DFT results

r²SCAN predicts that Zn4NaAs3 [R-3m] has a stiffness coefficient c11 of 124 GPa, a stiffness coefficient c12 of 40.3 GPa, a stiffness coefficient c13 of 20.1 GPa, a stiffness coefficient c33 of 65.2 GPa, a stiffness coefficient c44 of 20.2 GPa and a stiffness coefficient c14 of 3.0 GPa.

r²SCAN+U+rVV10 gives Cr2Rb3Cl7 [I4/mmm] a chromium site moment of 3.55 μ_B.

DD-RSH-CAM gives interstitial H in ScGa3N4 [Cm] a (1-/1+) level relative to the valence band maximum of 3.18 eV and a (1-/1+) level's depth below the conduction band minimum of 0.56 eV.

PBEsol predicts that GeSiC2 [P-4m2] (+2.4% biaxial strain in the (001) plane) has a V/N of 11 Å^3/atom.

r²SCAN+rVV10 shifted to the HSE06 gap gives HgAg2CaCl6 [R3] a lowest photon energy with direct absorption coefficient α_dir ≥ 1 μm⁻¹ of 3.37 eV, a theoretical energy difference ΔE (absorption onset minus band gap) of 0.48 eV, a lowest photon energy with direct absorption coefficient α_dir ≥ 10 μm⁻¹ of 4.03 eV, an optical absorption coefficient for vertical transitions at a wavelength of 589 nm of 0.00 per μm and a limiting efficiency of a 0.5-micrometre-thick solar cell based on the direct absorption spectrum of 2.5 %.

r²SCAN+rVV10 gives Bi5Rh3La2 [Cmc21] an average partial charge on lanthanum by Bader partitioning of 1.45 e, an average partial charge on rhodium by Bader partitioning of -0.81 e and an average partial charge on bismuth by Bader partitioning of -0.10 e.

r²SCAN+rVV10 predicts that C13H6F4I2N2S [P-1] has an energy above the convex hull of 317 meV/atom, an energy of cohesion of 5.00 eV atom⁻¹, a ρ_calc of 2.41 g/cc and a heat of formation with spin-orbit effects included of -0.237 eV atom⁻¹.

r²SCAN + spin-orbit coupling gives free holes in VGaO4 [Cmcm] a maximum S²σ/τ at room temperature of 6.9 ×10¹⁰ W/(m K² s), a maximum S²σ/τ at 600 K of 21 ×10¹⁰ W/(m K² s) and a maximum S²σ/τ at 900 K of 32 ×10¹⁰ W/(m K² s).

G0W0+BSE gives Y2VPO8 [I-4m2] an E_b (lowest direct exciton) of 1.270 eV, an E_X (lowest bright state) of 4.830 eV and a refractive index at 589 nm including excitonic effects of 1.871.

r²SCAN predicts that the (20-1) surface of Ba2NiGe2 [C2/m] (no spin) has a work function of 1.6 eV.

PBEsol gives Cu6PtGe [P-6m2] a ΔH_f of -0.1 eV atom⁻¹.

r²SCAN predicts that Mg2CrTi3S8 [R-3m] has a chromium site moment of 2.96 μ_B and a titanium site moment of 0.77 μ_B.

r²SCAN shifted to the HSE06 gap gives Mo5Bi14O36 [C2] a lowest photon energy with direct absorption coefficient α_dir ≥ 1 μm⁻¹ of 3.71 eV, a theoretical energy difference ΔE (absorption onset minus band gap) of 0.07 eV, a lowest photon energy with direct absorption coefficient α_dir ≥ 10 μm⁻¹ of 4.25 eV, an optical absorption coefficient for vertical transitions at a wavelength of 589 nm of 0.00 per μm and a limiting efficiency of a 0.5-micrometre-thick solar cell based on the direct absorption spectrum of 0.5 %.

r²SCAN gives Zn4ScY5 [Pmmm] a number of interstitial electrons per formula unit of 0.14.

r²SCAN predicts that Mg5BaGe2 [Immm] has a modulus of elasticity in shear of 36.0 GPa, a Young's modulus E of 84.9 GPa, a transverse contraction ratio of 0.18, a ρ_calc of 3.46 g/cc, a bulk modulus of 44.2 GPa and an elastic anisotropy index Aᵁ of 0.12.

r²SCAN gives Bi2Rh2TiZr [Pm] a ΔH_f of -0.7 eV atom⁻¹.